DFT results

1. GaSc2In3N6 (P3m1, no. 156): hybrid DFT (HSE06) volume of the unit cell (Z = 1) 139.2 Å³